DFT results

Task: estimate the r2SCAN meta-GGA result for monoclinic BaSr₃Mg (C2/m, No. 12).
Answer: energy above the convex hull 40 meV atom⁻¹, cohesive energy per atom 1.83 eV atom⁻¹, density of states at the Fermi level 0.95 per eV per atom, band-structure Sommerfeld coefficient γ_band 11.15 mJ/(mol K²) and density ρ 2.78 g/cm³

Q: What does r2SCAN meta-GGA give for orthorhombic La₂ScRhPd₂Sn₃ (Amm2, No. 38)?
A: The energy above the convex hull is 48 meV atom⁻¹, the cohesive energy per atom is 4.84 eV atom⁻¹, the density of states at the Fermi level is 0.43 per eV per atom, the band-structure Sommerfeld coefficient γ_band is 9.00 mJ/(mol K²), the density ρ is 8.19 g/cm³ and the formation energy E_f calculated with spin–orbit coupling (SOC) is -0.919 eV atom⁻¹.

Q: What does r2SCAN meta-GGA give for Sc3NbN4 (Cmmm)?
A: The energy above the convex hull is 47 meV atom⁻¹, the cohesive energy per atom is 6.69 eV atom⁻¹, the density of states at the Fermi level is 0.23 per eV per atom, the band-structure Sommerfeld coefficient γ_band is 4.40 mJ/(mol K²) and the density ρ is 5.33 g/cm³.

Q: What does r2SCAN meta-GGA give for tetragonal Sc₂Ni₂Pd (P4/mbm, No. 127)?
A: The energy above the convex hull is 94 meV atom⁻¹, the cohesive energy per atom is 4.85 eV atom⁻¹, the density of states at the Fermi level is 0.55 per eV per atom, the band-structure Sommerfeld coefficient γ_band is 6.45 mJ/(mol K²) and the density ρ is 6.68 g/cm³.

Task: estimate the r2SCAN meta-GGA result for Ti5As2S (Pbam).
Answer: energy above the convex hull 37 meV atom⁻¹, cohesive energy per atom 5.09 eV atom⁻¹, density of states at the Fermi level 0.45 per eV per atom, band-structure Sommerfeld coefficient γ_band 8.40 mJ/(mol K²) and density ρ 5.61 g/cm³

Task: estimate the r2SCAN meta-GGA result for monoclinic Sr₂LaIrO₆ (P2₁/c, No. 14).
Answer: energy above the convex hull 34 meV atom⁻¹, cohesive energy per atom 5.68 eV atom⁻¹, density of states at the Fermi level 0.23 per eV per atom, band-structure Sommerfeld coefficient γ_band 5.4 mJ/(mol K²), density ρ 6.79 g/cm³ and formation energy E_f calculated with spin–orbit coupling (SOC) -2.525 eV atom⁻¹

Task: estimate the r2SCAN+rVV10 result for orthorhombic SnAs₂Te₄ (Cmcm, No. 63).
Answer: energy above the convex hull 64 meV atom⁻¹, cohesive energy per atom 2.83 eV atom⁻¹, density of states at the Fermi level 0.02 per eV per atom, band-structure Sommerfeld coefficient γ_band 0.42 mJ/(mol K²), density ρ 6.33 g/cm³ and formation energy E_f calculated with spin–orbit coupling (SOC) -0.020 eV atom⁻¹

Task: estimate the r2SCAN meta-GGA result for tetragonal Ca₂RhPd₃Ga₄ (P-4m2, No. 115).
Answer: energy above the convex hull 7 meV atom⁻¹, cohesive energy per atom 4.10 eV atom⁻¹, density of states at the Fermi level 0.38 per eV per atom, band-structure Sommerfeld coefficient γ_band 8.9 mJ/(mol K²) and density ρ 7.00 g/cm³